First-principles data

crystal, symmetry, system, method, remark, result
Lu16Bi15NbO48, P1, (10-1) surface, r2SCAN, may be polar, specific surface energy 0.74 J/m2
Sr4SbPO, I4mm, at 300 kelvin, r2SCAN+rVV10, -, "single-grain lattice thermal conductivity κl (a axis, 100 nm grain) 1.4 W/(m·K); phonon thermal conductivity in the b direction inside one 100 nm grain 1.4 W/(m·K); lattice thermal conductivity along the c axis within a single 100 nm grain 0.79 W/(m·K)"
Cu2NiO2, C2/c, -, r2SCAN+U, without scattering by spins, "lattice thermal conductivity along the a axis at 300 K from the Boltzmann transport equation with r2SCAN+U 4.56 W/(m·K); lattice contribution to the thermal conductivity along b at 300 K (Peierls–Boltzmann equation, r2SCAN with a Hubbard U correction) 3.23 W/(m·K); phonon thermal conductivity in the c direction at 300 K from the BTE with r2SCAN+U force constants 6.73 W/(m·K); maximum directional κL at 300 K from the r2SCAN+U phonon Boltzmann transport equation 8.73 W/(m·K); κl,avg (300 K, isotopically pure, BTE, r²SCAN+U) 5.57 W/(m·K)"
SnAsTe3, R3m, -, r2SCAN+rVV10, -, D(EF) 0.47 per eV per atom